{"compound": "Ta2N", "space_group": "P-31m", "method": "r2SCAN meta-GGA", "avg. on-site spring constant k of Ta [N/m]": 296, "avg. on-site spring constant k of N [N/m]": 278}
{"compound": "RhLi3H4", "space_group": "Cmcm", "method": "r2SCAN meta-GGA", "avg. on-site spring constant k of Li [N/m]": 47, "avg. on-site spring constant k of Rh [N/m]": 322, "avg. on-site spring constant k of H [N/m]": 86}
{"compound": "SrSnV2O8", "space_group": "C2/c", "method": "r2SCAN meta-GGA", "avg. on-site spring constant k of Sr [N/m]": 86, "avg. on-site spring constant k of Sn [N/m]": 414, "avg. on-site spring constant k of V [N/m]": 815, "avg. on-site spring constant k of O [N/m]": 255}
{"compound": "Cu2HgO4", "space_group": "I41/a", "method": "r2SCAN meta-GGA", "avg. on-site spring constant k of Cu [N/m]": 398, "avg. on-site spring constant k of Hg [N/m]": 103, "avg. on-site spring constant k of O [N/m]": 213}
{"compound": "Fe2Zr3Sc2", "space_group": "C2/m", "method": "r2SCAN meta-GGA", "avg. on-site spring constant k of Sc [N/m]": 82, "avg. on-site spring constant k of Zr [N/m]": 117, "avg. on-site spring constant k of Fe [N/m]": 95}